We ran r²SCAN with HSE06 band edges on Ca<sub>3</sub>WO<sub>6</sub> (#148) (remark: only lower bounds) and found that its p-type limit of E<sub>F</sub> − E<sub>V</sub> is 1.10 eV and its depth of the n-type pinning level below E<sub>C</sub> is -0.04 eV.